Rb3Na2Hg9 (Immm) / r²SCAN / cell volume V (28 atoms) 877.8 Å³
monoclinic CsTaOBr₂Cl₂ (C2) / r²SCAN / unit-cell volume (14 atoms) 399.1 Å³
rhombohedral ordered CdS₀.₄Se₀.₆ (R3m) / r²SCAN+SOC / volume of the unit cell (hexagonal axes, 30 atoms) 821.9 Å³ / volume per atom 27.40 Å³
Sc3HgGa2 (P4/mmm) / PET-OMAD-S (machine-learned potential) / cell volume V (6 atoms) 114.2 Å³
triclinic HfPbSi₄N₈ (P1) / SevenNet-l3i5 (machine-learned potential) / unit cell volume 159.7 Å³ / number of atoms in the cell 14
trigonal Mg₂NiO₃ (P-3m1) / SevenNet-l3i5 (machine-learned potential) / volume of the conventional unit cell 56.83 Å³ / number of formula units Z 1
rhombohedral SnZn₃Se₄ (R3m) / GGA-PBEsol / unit cell volume (hexagonal axes, Z = 3) 604.0 Å³ / volume per atom 25.17 Å³
BaLa2CuS4 (Cmcm) / r²SCAN+rVV10 / unit-cell volume 800.0 Å³ / number of atoms in the cell 32
monoclinic V₄Co₅RhPt₂ (Cm) / r²SCAN / unit cell volume (24 atoms) 291.6 Å³
monoclinic SnGeS₃Se (C2/m) / LDA / volume of the conventional unit cell 511.7 Å³ / number of formula units Z 4 / volume per atom 21.32 Å³
rhombohedral TiSn₂S₃Se₃ (R3) / rVV10 / unit cell volume (hexagonal axes, 27 atoms) 660.0 Å³ / volume per atom 24.45 Å³
tetragonal CrCo₂NiN (P4/mmm) / SevenNet-l3i5 (machine-learned potential) / unit cell volume (Z = 1) 51.31 Å³
Hf3CN (Fddd) / r²SCAN / volume of the unit cell (80 atoms) 1148 Å³ / volume per atom 14.35 Å³
orthorhombic RbBaI₃ (Pnma) / GGA-PBEsol / unit-cell volume (20 atoms) 900.5 Å³ / volume per atom 45.03 Å³
PbIn2Se2Te2 (I-4m2) / MACE-MPA-0 (machine-learned potential) / cell volume V (Z = 2) 449.1 Å³
tetragonal PbMgSe₂ (P4/mmm) / MACE-MPA-0 (machine-learned potential) / cell volume 187.1 Å³ / number of formula units Z 2
Co4PdPt3 (I4/mmm) / PET-OMat-S (machine-learned potential) / unit cell volume (Z = 2) 214.3 Å³
trigonal Sr₃SCl₄ (P3m1) / r²SCAN / volume of the unit cell 247.8 Å³ / number of formula units Z 1
tetragonal VPdNi₂Ge₂ (P4mm) / GGA-PBEsol / unit cell volume (6 atoms) 78.65 Å³
tetragonal Hg₂Zn₂S₃Te (P4mm) / PET-OMat-S (machine-learned potential) / cell volume 183.2 Å³ / number of atoms in the cell 8
NiAs-type barium monoxide (P6₃/mmc) / WC / cell volume 80.52 Å³ / number of atoms in the cell 4 / volume per atom 20.13 Å³
orthorhombic La₂AuCu (Pmc2₁) / HSE / conventional cell volume 214.8 Å³ / number of atoms in the cell 8
cubic Mn₃SnC (Pm-3m) / MACE-MPA-0 (machine-learned potential) / unit cell volume (Z = 1) 62.07 Å³ / volume per atom 12.41 Å³
Co2NiPd (P4/nmm) / r²SCAN / conventional cell volume 94.80 Å³ / number of formula units Z 2